Mg₂Ir₅PtB₂ in P4/mbm, no. 127; r2SCAN; states at the Fermi level: 0.54 per eV per atom